r²SCAN+rVV10 gives RbCa2Cl5 (Immm) an energy above the hull (EAH) of 20 meV/atom, a cohesive energy of 4.16 eV/atom and a density of 2.69 g/cm^3.